1. CuGeP2 [I-42d]: r²SCAN colour CIELAB (L*) 50, colour CIELAB (a*) -1, colour CIELAB (b*) -20, colour CIELAB (C*) 20
2. Al3 La3 Ru2 [C2/m]: r²SCAN colour CIELAB (L*) 79, colour CIELAB (a*) 1, colour CIELAB (b*) 2, colour CIELAB (C*) 2
3. Ir1 Zr1 [Pm-3m]: r²SCAN colour CIELAB (L*) 65, colour CIELAB (a*) 19, colour CIELAB (b*) -5, colour CIELAB (C*) 20
4. Sc5Au4In [P4/mmm]: r²SCAN colour CIELAB (L*) 69, colour CIELAB (a*) 5, colour CIELAB (b*) 2, colour CIELAB (C*) 5
5. RbEuS2 [R-3m]: r2SCAN+rVV10 colour CIELAB (L*) 42, colour CIELAB (a*) 2, colour CIELAB (b*) -8, colour CIELAB (C*) 8
6. Sc5Pt4Au [P4/mmm]: r²SCAN colour CIELAB (L*) 74, colour CIELAB (a*) 4, colour CIELAB (b*) 39, colour CIELAB (C*) 39
7. Ba1 Mg5 Pd2 [Immm]: r²SCAN colour CIELAB (L*) 89, colour CIELAB (a*) -1, colour CIELAB (b*) 8, colour CIELAB (C*) 8
8. Ir2 Mg1 Sc1 [P4/mmm]: r²SCAN colour CIELAB (L*) 79, colour CIELAB (a*) 0.00, colour CIELAB (b*) 9, colour CIELAB (C*) 9
9. Ti2IrAl [F-43m]: r²SCAN colour CIELAB (L*) 81, colour CIELAB (a*) -3, colour CIELAB (b*) 6, colour CIELAB (C*) 7
10. S3 Ti2 [R-3]: r²SCAN colour CIELAB (L*) 63, colour CIELAB (a*) -5, colour CIELAB (b*) 3, colour CIELAB (C*) 6
11. V2C [P-3m1]: r²SCAN colour CIELAB (L*) 81, colour CIELAB (a*) -3, colour CIELAB (b*) 4, colour CIELAB (C*) 4
12. B2 Ru5 Sc2 Zn1 [P4/mbm]: r²SCAN colour CIELAB (L*) 73, colour CIELAB (a*) 8, colour CIELAB (b*) 0.00, colour CIELAB (C*) 8
13. A15 V3As: r²SCAN colour CIELAB (L*) 83, colour CIELAB (a*) 1, colour CIELAB (b*) 1, colour CIELAB (C*) 2
14. Co4 Pd3 [I4/mmm]: r²SCAN colour CIELAB (L*) 88, colour CIELAB (a*) 0.00, colour CIELAB (b*) 8, colour CIELAB (C*) 8
15. Si3 Y1 [Cmcm]: r²SCAN colour CIELAB (L*) 81, colour CIELAB (a*) 0.00, colour CIELAB (b*) 6, colour CIELAB (C*) 6
16. Fe1 Li2 O8 Rh3 [R-3m]: r2SCAN+U colour CIELAB (L*) 52, colour CIELAB (a*) -1, colour CIELAB (b*) -5, colour CIELAB (C*) 5